Computed values

Calculations on Li on Ga's site in LiGaSi2O6 [C2/c] (in the growth that favours it most) with r2SCAN with HSE06 band edges (remark: The perfect crystal gains by a distortion that a defect or a carrier set off in another calculation, so it is probably unstable at 0 K, and these numbers are for the undistorted form) yield a formation energy (charge +1, Fermi level at VBM) of 4.65 eV, a formation energy (charge -1, Fermi level at VBM) of 5.59 eV and a formation energy (charge -2, Fermi level at VBM) of 7.63 eV.

Calculations on Cd2FeGeO4 [P1] with r2SCAN+U yield a spacing between the uppermost valence band and the next one of like spin of 0.22 eV.